Computed values

Compound  Space group  experiment  Theory  Result
SrY3(BO3)4  R32  -  r2SCAN  energy above hull 81 meV/atom; cohesive energy 6.78 eV/atom; states at Fermi level 0.45 per eV per atom; unenhanced Sommerfeld coefficient 21.4 mJ/(mol K²); density 3.79 g/cm³
CaAc2InN  P4/mmm  -  r2SCAN+rVV10  energy above hull 0.0 meV/atom; cohesive energy 4.39 eV/atom; states at Fermi level 0.18 per eV per atom; unenhanced Sommerfeld coefficient 2.10 mJ/(mol K²); density 7.30 g/cm³; formation energy with spin-orbit coupling -0.924 eV/atom
Cs2PmUSe4  P2/m  -  r2SCAN+rVV10  energy above hull 0.0 meV/atom; states at Fermi level 0.06 per eV per atom; unenhanced Sommerfeld coefficient 1.04 mJ/(mol K²); density 5.92 g/cm³; net moment without 4f moments 3 μB per formula unit; formation energy with spin-orbit coupling -1.808 eV/atom
ScIrZn  P-62m  -  r2SCAN  energy above hull 96 meV/atom; cohesive energy 4.93 eV/atom; states at Fermi level 0.60 per eV per atom; unenhanced Sommerfeld coefficient 4.23 mJ/(mol K²); density 10.25 g/cm³; formation energy with spin-orbit coupling -0.708 eV/atom
Cu2Ag  I4/mmm  -  r2SCAN  energy above hull 52 meV/atom; cohesive energy 3.50 eV/atom; states at Fermi level 0.30 per eV per atom; unenhanced Sommerfeld coefficient 2.10 mJ/(mol K²); density 9.70 g/cm³
V5W5Si6  Cm  -  r2SCAN  energy above hull 41 meV/atom; cohesive energy 6.11 eV/atom; states at Fermi level 0.63 per eV per atom; unenhanced Sommerfeld coefficient 23.8 mJ/(mol K²); density 10.18 g/cm³; formation energy with spin-orbit coupling -0.395 eV/atom
A-site-ordered perovskite Cu3Mn4ThO12  -  -  r2SCAN+U  energy above hull 0.0 meV/atom; states at Fermi level 0.20 per eV per atom; unenhanced Sommerfeld coefficient 9.4 mJ/(mol K²); density 6.94 g/cm³; formation energy with spin-orbit coupling -1.952 eV/atom
Sc5Zn2Ga5  Immm  -  r2SCAN  energy above hull 58 meV/atom; cohesive energy 3.70 eV/atom; states at Fermi level 0.39 per eV per atom; unenhanced Sommerfeld coefficient 11.2 mJ/(mol K²); density 5.31 g/cm³
Ti2AlSn  P4/mmm  -  r2SCAN  energy above hull 75 meV/atom; cohesive energy 4.42 eV/atom; states at Fermi level 0.59 per eV per atom; unenhanced Sommerfeld coefficient 5.56 mJ/(mol K²); density 5.73 g/cm³; formation energy with spin-orbit coupling -0.367 eV/atom
Sr2Pd7Al12  P-6  -  r2SCAN  energy above hull 9 meV/atom; cohesive energy 4.32 eV/atom; states at Fermi level 0.36 per eV per atom; unenhanced Sommerfeld coefficient 17.6 mJ/(mol K²); density 5.69 g/cm³
Y2Ni7Al12  P-6  -  r2SCAN  energy above hull 45 meV/atom; cohesive energy 4.60 eV/atom; states at Fermi level 0.26 per eV per atom; unenhanced Sommerfeld coefficient 13.0 mJ/(mol K²); density 4.90 g/cm³
BaSrPd2Zn2  P-3m1  -  r2SCAN  energy above hull 0.0 meV/atom; cohesive energy 3.06 eV/atom; states at Fermi level 0.44 per eV per atom; unenhanced Sommerfeld coefficient 6.24 mJ/(mol K²); density 6.24 g/cm³
La2YNi2  P4/mbm  -  r2SCAN  energy above hull 96 meV/atom; cohesive energy 4.44 eV/atom; states at Fermi level 0.95 per eV per atom; unenhanced Sommerfeld coefficient 11.20 mJ/(mol K²); density 6.70 g/cm³
CePt5  P6/mmm  Sommerfeld coefficient = 49.98 mJ/(mol K²) (approximate, low-temperature value, magnetically ordered state, specific heat)  r2SCAN  energy above hull 0.0 meV/atom; cohesive energy 6.19 eV/atom; states at Fermi level 0.97 per eV per atom; unenhanced Sommerfeld coefficient 13.74 mJ/(mol K²); density 16.74 g/cm³; formation energy with spin-orbit coupling -0.769 eV/atom
Ba2Ga2Ge2P  C2/m  -  r2SCAN  energy above hull 98 meV/atom; cohesive energy 3.62 eV/atom; states at Fermi level 0.21 per eV per atom; unenhanced Sommerfeld coefficient 3.43 mJ/(mol K²); density 5.48 g/cm³
Ba2PdCu2  C2/m  -  r2SCAN  energy above hull 64 meV/atom; cohesive energy 3.40 eV/atom; states at Fermi level 0.49 per eV per atom; unenhanced Sommerfeld coefficient 5.75 mJ/(mol K²); density 6.08 g/cm³